First-principles data

[DFT-r2SCAN] orthorhombic Ge₄Ni₄Zr₃ (space group Immm): bulk modulus = 166 GPa
[HISS] tetragonal Ga₂LiSc₂ (space group P4/mbm): bulk modulus = 67 GPa
[DFT-r2SCAN] monoclinic Eu₅O₁₂Ru₂ (space group C2/m): bulk modulus = 146 GPa
[DFT-r2SCAN] Ti3Ga5 (space group Pmmm): bulk modulus = 118 GPa
[DFT-r2SCAN] tetragonal Al₂AsNi₉ (space group P4/mmm): bulk modulus = 203 GPa
[DFT-r2SCAN] monoclinic AlCu₂S₂Se (space group Cc): bulk modulus = 82 GPa
[DFT-r2SCAN] orthorhombic Dy₂Tl (space group Pmmn): bulk modulus = 59 GPa
[DFT-r2SCAN] cubic GaSc (space group Pm-3m): bulk modulus = 83 GPa